## HgIn2GeP4 (space group No. 111)
PBEsol, with faces that a learned potential relaxed and DFT didn't results
energy of formation of a 5 nm nanocrystal based on surface slabs optimised with an ML potential instead of DFT: 0.088 eV/atom